tetragonal Ti2WGa in P4/mmm, No. 123
functional: Eliashberg theory (on r2SCAN's linear response, with PBEsol's spin-orbit correction)
electronic heat capacity coefficient calculated with r2SCAN, after any correction for spin-orbit interaction: 7.44 mJ/(mol K²)
anisotropic Eliashberg Tc (r2SCAN, with any spin-orbit correction): 0.4 K
total EPC strength: 0.39
superconducting critical temperature Tc from the isotropic Eliashberg equations: 0.3 K
intrinsic London penetration depth from r²SCAN, with any correction for spin-orbit coupling: 56 nm
clean-limit coherence length: 1598 nm

rhombohedral Sn2SbTe in R3m, No. 160
functional: r2SCAN+rVV10
Sn–Sb nearest-neighbor distance: 2.93 angstrom
Sn–Te nearest-neighbor distance: 3.00 angstrom

triclinic Sn6CGe5 in P1, No. 1, point defect Si_{Ge} (site 5 of 5), 1 in 10
functional: MACE-MPA-0 (machine-learned potential)
ΔE_sub: 0.25 eV

monoclinic HgZrS2 in P2/m, No. 10
functional: r2SCAN+rVV10
heat of formation: -1.30 eV per atom